DFT results

crystal & symmetry & case & theory & remark & effective mass of electrons [m0] \\
\hline
C4H4GaI3N2 & No. 2 & - & r²SCAN+rVV10 & - & 4.86 \\
Mg2Hg3Te5 & I-4m2 & - & TASK & - & 0.11 \\
Mg2ZnSnSe4 (magnesium zinc tin selenide) & No. 121 & - & HSE06 & - & 0.56 \\
Cu6OF11 & P1 & - & r2SCAN & - & 7.80 \\
C5H6OS2 & No. 14 & - & r²SCAN+rVV10 & - & 3.00 \\
C5H9I4Hg2NO2 & P1 & - & r²SCAN+rVV10 & - & 1.01 \\
SrLiCuO2 (strontium lithium copper oxide) & No. 115 & 2 + 2 superlattice & HSE06 & - & 0.45 \\
ordered Cs0.5Rb0.5BrCl2 & No. 166 & - & optB88-vdW & - & 1.03 \\
Mg(VO)2(PO4)2·4H2O & No. 87 & - & r²SCAN+U & - & 7.80 \\
BaSbAsO6 & No. 149 & - & PBEsol & - & 0.44 \\
Ca2LaNaSe4 & Cmmm & - & HSE06 & - & 0.44 \\
C16H30Si2 & No. 2 & at 0.5 GPa & r²SCAN+D4 & doubtful & 6.29 \\
Ca3Te2S & No. 164 & - & r²SCAN+rVV10 & - & 0.39 \\
Cs2Tl3Cl5 (cesium thallium chloride) & No. 12 & - & r²SCAN+rVV10 & - & 0.97 \\
LiAuMoO4 (lithium gold molybdenum oxide) & No. 82 & - & BEEF-vdW & - & 0.95 \\
C12H9Ag3As2N2O12 & No. 2 & - & r²SCAN+rVV10 & - & 12.00 \\
Li3Sc2PuTe6 (lithium scandium plutonium telluride) & No. 12 & - & r²SCAN+rVV10 & - & 9.90 \\
BaSeCl & No. 12 & on the lattice of BaSCl & r2SCAN & - & 1.11 \\
C6H8ClCuN2 & No. 15 & - & r²SCAN+rVV10 & - & 16.00 \\
C5FeSe5 & No. 15 & - & r2SCAN & - & 3.17 \\
Hf2ZrS3Se3 & R3 & - & TASK & - & 0.62 \\
HgAl2Se4 & Fd-3m & - & r2SCAN & - & 0.08 \\
PbCO3 (lead carbonate) & No. 59 & on the lattice of BaCO3 & r2SCAN & doubtful & 1.03 \\
Li4GeO4 (lithium orthogermanate) & No. 63 & - & r2SCAN & - & 0.59 \\
PbZnBr4 (lead zinc bromide) & No. 141 & - & r²SCAN+rVV10 & - & 0.66 \\
ordered Ge0.5Sn0.5S0.5Se1.5 & No. 8 & - & r²SCAN+rVV10 & - & 0.38 \\
C14H10CdN12S2 & P21/c & - & r²SCAN+rVV10 & - & 15.00 \\
ordered CsCuS0.5Se0.5 & No. 38 & - & r²SCAN+D3(BJ)-ATM & - & 0.37 \\
YMn2PaO8 (yttrium manganese protactinium oxide) & No. 5 & - & r²SCAN+U & - & 1.70 \\
K2BaZn2O4 (potassium barium zinc oxide) & No. 12 & - & r2SCAN & - & 0.44 \\
Ca2ScGaS5 (calcium scandium gallium sulfide) & No. 36 & - & r2SCAN & - & 0.64 \\
CoCrV4O12 (cobalt chromium vanadium oxide) & No. 1 & - & r²SCAN+U & - & 8.10 \\